Computed values

We ran revTPSS on trigonal CHfNTi in No. 156 and found that its volume is 10.9 Å³ per atom.

When Ga3AlSb4 in P-4m2 is calculated with PET-OMAD-S (machine-learned potential), the volume is 28.7 Å³ per atom.